Simulation summary

MnCo2In4 (P4/mmm) was studied in r2SCAN, where its formation energy equals 0.1 eV atom⁻¹.

Within r2SCAN, orthorhombic KP4N7 (Pnma, #62) is found to have a K/G of 1.41, a longitudinal sound velocity v_L of 8.99 km s⁻¹, a v_t of 5.43 km s⁻¹, an average acoustic velocity of 6.00 km s⁻¹, a Debye temperature (Θ_D) of 785 K and a minimum phonon thermal conductivity of 2.1 W m⁻¹ K⁻¹.

monoclinic BaCaZn2Bi2H2 (Pm, #6) ((1,1) superlattice) was studied in r2SCANh, where its theoretical bandgap equals 1.2 eV.

The (017) surface plane of orthorhombic HfTa2B4 (Immm, #71) was studied in r2SCAN, where its E_vac − E_F equals 4.2 eV.